Simulation summary

Q: What does r²SCAN give for LiAlSiI₆Br₂ (P2₁3)?
A: The cell volume (Z = 4) is 1861 Å³.

Q: What does r²SCAN give for Se₆Br₂ (C2)?
A: The cell volume is 536.0 Å³ and the number of atoms in the cell is 16.

Q: What does GGA-PBEsol give for MgHg3S2Te2 (R3m)?
A: The cell volume (hexagonal axes) is 706.1 Å³, the number of atoms in the cell is 24 and the volume per atom is 29.42 Å³.

Q: What does r²SCAN+rVV10 give for C₁₇H₁₁BrN₂ (P1̄)?
A: The cell volume (Z = 2) is 626.2 Å³ and the volume per atom is 10.10 Å³.

Q: What does r²SCAN give for Ti₅In₃ (P6₃/mcm)?
A: The cell volume is 309.1 Å³ and the number of formula units Z is 2.

Task: estimate the PET-OMat-S (machine-learned potential) result for V₄AuAlC₂ (P6̄m2).
Answer: cell volume (Z = 1) 98.57 Å³ and volume per atom 12.32 Å³

Task: estimate the SevenNet-0 (machine-learned potential) result for LiScF4 (R-3m).
Answer: cell volume (hexagonal axes, 18 atoms) 206.3 Å³

Q: What does HSEsol give for Ti₃VWN₅ (R3m)?
A: The cell volume (hexagonal axes) is 272.0 Å³ and the number of atoms in the cell is 30.